Calculations on β-KrF<sub>2</sub> [P4<sub>2</sub>/mnm] with rVV10 yield a lowest optical phonon frequency at Γ (imaginary shown as negative) of 43.09 cm-1.
Calculations on I6 Mg1 Pb2 [C2/m] (-1.5% [010] uniaxial strain) with HSE06+D3(BJ) yield a lowest optical phonon frequency at Γ (imaginary shown as negative) of 11.96 cm-1.
Calculations on Zn2Hg4Se5Te [P3m1] with DFT-r2SCAN yield a lowest optical phonon frequency at Γ (imaginary shown as negative) of 16.21 cm-1.
Calculations on Bi1 Ca1 O6 P1 [P312] with MACE-MPA-0 (machine-learned potential) yield a lowest optical phonon frequency at Γ (imaginary shown as negative) of 93.91 cm-1.
With PET-OMat-S (machine-learned potential), we obtain for Ir1 Ni1 Zr2 [Amm2] a lowest optical phonon frequency at Γ (imaginary shown as negative) of 114.3 cm-1.
Calculations on Ca3 Ga1 Hg2 [P4/mmm] (in the Ca<sub>3</sub>Ag<sub>2</sub>Ga lattice) with DFT-r2SCAN yield a lowest optical phonon frequency at Γ (imaginary shown as negative) of 51.00 cm-1.
Experiment gives unstrained K1 N3 (I4/mcm) an electronic permittivity of 2.3. Calculations on K1 N3 [R-3m] ([1-100], [11-20] shear strain component = +2.25%) with r2SCAN+D3(BJ)-ATM yield a lowest optical phonon frequency at Γ (imaginary shown as negative) of 125.3 cm-1, an ε<sub>∞</sub> (isotropic average) of 2.165 and a long-wavelength refractive index n<sub>∞</sub> averaged over polarisation directions of 1.471.
Calculations on Pb2SeTe [P-3m1] with MACE-MPA-0 (machine-learned potential) yield a lowest optical phonon frequency at Γ (imaginary shown as negative) of 23.19 cm-1.
Calculations on MgMnNi4Au2N2 [I4/mmm] (-1% biaxial strain in the (100) plane) with DFT-r2SCAN (remark: not the ground state) yield a lowest optical phonon frequency at Γ (imaginary shown as negative) of 71.52 cm-1.
Calculations on F6 Li1 Na1 Sn1 [P312] with PET-MAD-S 1.6 (machine-learned potential) yield a lowest optical phonon frequency at Γ (imaginary shown as negative) of 110.0 cm-1.
With GFN1-xTB (tight binding), we obtain for B4 N1 P3 [Imm2] ((010) in-plane biaxial strain of +2%) a lowest optical phonon frequency at Γ (imaginary shown as negative) of -167.7 cm-1.
With DFT-HSE06, we obtain for B2 Co1 Fe1 [Imm2] (remark: doubtful: a missing or small moment may come from starting with too little spin, or none) a lowest optical phonon frequency at Γ (imaginary shown as negative) of 260.5 cm-1.
With DFT-HSE06, we obtain for Au1 Bi1 Ge1 [P3m1] a lowest optical phonon frequency at Γ (imaginary shown as negative) of 74.95 cm-1.
Calculations on Ag1 Cu4 Ti1 [F-43m] with DFT-HSE06 yield a lowest optical phonon frequency at Γ (imaginary shown as negative) of 83.45 cm-1.
With DFT (LDA), we obtain for As1 Ge1 P1 Zn1 [R3m] a lowest optical phonon frequency at Γ (imaginary shown as negative) of 66.64 cm-1.
Calculations on Ga [Cmcm] (at a pressure of 9 GPa) with DFT-r2SCAN yield a lowest optical phonon frequency at Γ (imaginary shown as negative) of 65.51 cm-1.